DFT results

According to GGA-PBEsol, SnCs2Cl4IBr in I4mm, #107 has a volume of the unit cell of 609.1 Å³, a number of formula units Z of 2 and a volume per atom of 33.84 Å³.

According to vdW-DF, CrLi2O2 in P-3m1, #164 has a unit cell volume of 48.49 Å³ and a number of formula units Z of 1.

According to r²SCAN, FeBi2O6 in P4_2/mnm, #136 has a unit-cell volume (18 atoms) of 234.7 Å³.

At the LDA level, ordered Cd0.5Hg0.5Se in P-4m2, #115 shows a unit cell volume of 110.4 Å³ and a number of atoms in the cell of 4.

At the GGA-PBEsol level, ilmenite-type lithium metaarsenate in R-3, #148 shows a unit cell volume (hexagonal axes, 30 atoms) of 289.3 Å³.

At the r²SCAN level, Cu4CaP2 in P4_2/mnm, #136 shows a conventional cell volume (Z = 2) of 198.9 Å³.

According to GGA-PBE, PtZnO3 in Cmcm, #63 has a unit-cell volume of 215.2 Å³, a number of formula units Z of 4 and a volume per atom of 10.76 Å³.

At the r²SCAN level, Nb3CaO6 in P-62m, #189 shows a unit cell volume (Z = 1) of 134.8 Å³ and a volume per atom of 13.48 Å³.